First-principles data

HSE06 + SOC run on chalcopyrite AGSe, mobile holes (h⁺) finished: maximum PF/τ at 300 K with a Seebeck coefficient of at least 100 μV/K in magnitude = 6.1 ×10¹⁰ W/(m K² s)
r²SCAN run on hexagonal In3Rh2La3Ge [No. 189] finished: intraband plasma frequency = 2.79 eV, √⟨v_F²⟩ = 4.01 ×10⁵ m/s, resistivity–mean free path product (ρλ) = 27.9 ×10⁻¹⁶ Ω m², minimum plasma frequency = 2.60 eV, ħω_p (max) = 3.13 eV, ρλ product along the best axis = 23.7 ×10⁻¹⁶ Ω m²
r²SCAN run on cubic Ru2MoMg [No. 225] finished: elastic tensor component C11 = 388 GPa, elastic tensor component C12 = 150 GPa, elastic tensor component C44 = 104 GPa
r2SCAN+rVV10 with HSE06 band edges run on tetragonal Ba2OTe [No. 129], K-for-Ba substitution, Wyckoff position 2a (0.75, 0.25, 0) (remark: further charges may be stable) finished: (0/-) thermodynamic transition level above the valence band edge = 0.25 eV, (0/-) thermodynamic transition level below the conduction band edge = 2.36 eV
GLLB-SC run on monoclinic vanadium(V) oxide (V2O5) [No. 15], with the lattice vectors of Ta2O5 finished: reciprocal of the direction-averaged inverse hole effective mass = 2.115 m0
r²SCAN run on monoclinic Sc3AsSe2 [No. 12] finished: CIE L* = 50, color coordinate a* = -1, b* = -13, chroma C* = 13
r2SCAN shifted to the HSE06 gap run on trigonal MoY2Ra3O9 [No. 164] finished: direct absorption edge (α = 1 μm⁻¹) = 3.48 eV, theoretical onset–gap separation (E_onset − E_gap) = 0.24 eV, direct absorption edge (α = 10 μm⁻¹) = 3.91 eV, linear absorption coefficient (direct transitions, 589 nm) = 0.00 per μm, maximum theoretical PV efficiency for a 0.5-micrometer-thick absorber (direct absorption only) = 1.2 %
r²SCAN run on hexagonal Rb6ICl5 [No. 189] finished: average volume per atom = 38.4 A^3/atom
r²SCAN run on tetragonal Cd4OF6 [No. 137] finished: mean Bader effective charge QB of Cd = 1.46 e, mean Bader effective charge QB of O = -1.20 e, mean Bader effective charge QB of F = -0.77 e
r²SCAN run on Mg4AuSn [R-3m] finished: reflectivity for light of wavelength 450 nm = 45 %, reflectivity for light of wavelength 550 nm = 34 %, reflectivity for light of wavelength 633 nm = 48 %, reflectivity for light of wavelength 650 nm = 53 %
r²SCAN run on monoclinic SnPO4Cl [No. 15] finished: density = 4.00 g/cm³, energy above the lowest-energy combination of other phases = 44 meV per atom, E_coh = 4.71 eV/atom
r²SCAN run on hexagonal In4Y5 [No. 193] finished: Y 4d PDOS per atom integrated over occupied states = 2.0, mean energy of the filled yttrium 4d states measured from the Fermi level = -1.62 eV, In 5s PDOS per atom integrated over occupied states = 1.2, mean energy of the filled indium 5s states measured from the Fermi level = -5.57 eV, In 5p PDOS per atom integrated over occupied states = 2.3, mean energy of the filled indium 5p states measured from the Fermi level = -1.70 eV